DFT results

SrCuP2O7 (P21/c, no. 14)
functional: r²SCAN
square root of the per-axis mean-square displacement (MSD) of Sr at 298 K: 0.090 Å
square root of the per-axis mean-square displacement (MSD) of Cu at 298 K: 0.084 Å
square root of the per-axis mean-square displacement (MSD) of P at 298 K: 0.072 Å
square root of the per-axis mean-square displacement (MSD) of O at 298 K: 0.095 Å

HfAuGa (F-43m, no. 216)
functional: r²SCAN
square root of the per-axis mean-square displacement (MSD) of Hf at 298 K: 0.068 Å
square root of the per-axis mean-square displacement (MSD) of Au at 298 K: 0.070 Å
square root of the per-axis mean-square displacement (MSD) of Ga at 298 K: 0.077 Å

antifluorite diiridium phosphide
functional: r²SCAN
square root of the per-axis mean-square displacement (MSD) of Ir at 298 K: 0.062 Å
square root of the per-axis mean-square displacement (MSD) of P at 298 K: 0.061 Å

Li8PuO6 (R-3, no. 148)
functional: r²SCAN
square root of the per-axis mean-square displacement (MSD) of Li at 298 K: 0.114 Å
square root of the per-axis mean-square displacement (MSD) of Pu at 298 K: 0.062 Å
square root of the per-axis mean-square displacement (MSD) of O at 298 K: 0.087 Å

Sr3YFeO6 (R-3c, no. 167)
functional: r²SCAN+U
square root of the per-axis mean-square displacement (MSD) of Sr at 298 K: 0.076 Å
square root of the per-axis mean-square displacement (MSD) of Y at 298 K: 0.066 Å
square root of the per-axis mean-square displacement (MSD) of Fe at 298 K: 0.069 Å
square root of the per-axis mean-square displacement (MSD) of O at 298 K: 0.084 Å

TaRu3 (Pm-3m)
functional: r²SCAN
square root of the per-axis mean-square displacement (MSD) of Ta at 298 K: 0.066 Å
square root of the per-axis mean-square displacement (MSD) of Ru at 298 K: 0.060 Å

ZnCo3F8 (C222, no. 21)
functional: r²SCAN+U
square root of the per-axis mean-square displacement (MSD) of Zn at 298 K: 0.102 Å
square root of the per-axis mean-square displacement (MSD) of Co at 298 K: 0.097 Å
square root of the per-axis mean-square displacement (MSD) of F at 298 K: 0.113 Å

Zn2(TeO3)F2 (Pnma, no. 62)
functional: r²SCAN
square root of the per-axis mean-square displacement (MSD) of Zn at 298 K: 0.085 Å
square root of the per-axis mean-square displacement (MSD) of Te at 298 K: 0.076 Å
square root of the per-axis mean-square displacement (MSD) of O at 298 K: 0.096 Å
square root of the per-axis mean-square displacement (MSD) of F at 298 K: 0.104 Å

TaSe2 (R-3m)
functional: r²SCAN+rVV10
square root of the per-axis mean-square displacement (MSD) of Ta at 298 K: 0.082 Å
square root of the per-axis mean-square displacement (MSD) of Se at 298 K: 0.080 Å

Sr5Al9 (R-3m, no. 166)
functional: r²SCAN
square root of the per-axis mean-square displacement (MSD) of Sr at 298 K: 0.103 Å
square root of the per-axis mean-square displacement (MSD) of Al at 298 K: 0.099 Å

Eu2(CN2)Cl2 (C2/m, no. 12)
functional: r²SCAN
square root of the per-axis mean-square displacement (MSD) of Eu at 298 K: 0.105 Å
square root of the per-axis mean-square displacement (MSD) of C at 298 K: 0.100 Å
square root of the per-axis mean-square displacement (MSD) of N at 298 K: 0.111 Å
square root of the per-axis mean-square displacement (MSD) of Cl at 298 K: 0.120 Å

SrCrO4 (P21/c)
functional: r²SCAN
square root of the per-axis mean-square displacement (MSD) of Sr at 298 K: 0.098 Å
square root of the per-axis mean-square displacement (MSD) of Cr at 298 K: 0.086 Å
square root of the per-axis mean-square displacement (MSD) of O at 298 K: 0.122 Å